Computed values

| compound | symmetry | system | functional | result |
|---|---|---|---|---|
| NaScO2(10-14) [R-3m]/Ba2ZnN2(001) [I4/mmm] stack | - | - | r²SCAN+rVV10 with HSE06 band edges | valence offset (film less substrate) -2.89 eV; conduction offset (film less substrate) 1.72 eV |
| monoclinic Ag2CdSnS4 | Pc | - | r²SCAN+rVV10 and r²SCAN | electron Frohlich coupling 0.342; electron polaron binding 11 meV; electron polaron mass 0.15 m_e; hole Frohlich coupling 0.899; hole polaron binding 29 meV; mean longitudinal polar phonon 32 meV |
| hexagonal CaNi3Ge2 | P63/mmc | - | r2SCAN | electrons per atom (filled shells, Ni 3d) 8.9; band centre from the Fermi level (filled shells, Ni 3d) -1.98 eV; electrons per atom (filled shells, Ge 4s) 1.6; band centre from the Fermi level (filled shells, Ge 4s) -9.17 eV; electrons per atom (filled shells, Ge 4p) 3.4; band centre from the Fermi level (filled shells, Ge 4p) -3.45 eV |
| hexagonal GdCuO2 | P63/mmc | -3% biaxial strain in the (0001) plane | HSE06 | lowest optical phonon at the zone centre (negative if imaginary) 31.33 cm⁻¹ |